Q: What does r2SCAN+rVV10 give for YCa5Se6 (C2/m)?
A: The conventional cell volume is 604.8 Å³, the number of atoms in the cell is 24 and the volume per atom is 25.20 Å³.

Q: What does r2SCAN give for Al2Ti5C3 (R-3m)?
A: The conventional cell volume (hexagonal axes) is 395.0 Å³, the number of atoms in the cell is 30 and the volume per atom is 13.17 Å³.

Task: estimate the PET-MAD-S 1.6 (machine-learned potential) result for CsCl-type LaIn (Pm-3m).
Answer: conventional cell volume 61.03 Å³ and number of formula units Z 1

Task: estimate the r2SCAN result for D023 Al3Zr (I4/mmm).
Answer: conventional cell volume (Z = 4) 275.7 Å³

Q: What does SevenNet-0 (machine-learned potential) give for monoclinic CaC2-II?
A: The conventional cell volume (12 atoms) is 195.9 Å³.

Task: estimate the optB86b-vdW result for BiBrF2 (C2/m).
Answer: conventional cell volume 353.3 Å³ and number of formula units Z 4

Q: What does LDA give for Pd2Ge (P4/nmm)?
A: The conventional cell volume (Z = 2) is 88.91 Å³ and the volume per atom is 14.82 Å³.

Q: What does PET-OMat-S (machine-learned potential) give for thortveitite-type In2Si2O7?
A: The conventional cell volume (22 atoms) is 273.3 Å³.